[r²SCAN] MnNiRuGe [F4̄3m]: states at the Fermi level = 0.27 per eV per atom
[r2SCAN+U] ZnNi₂O₃(O₂) [C2/m]: states at the Fermi level = 0.14 per eV per atom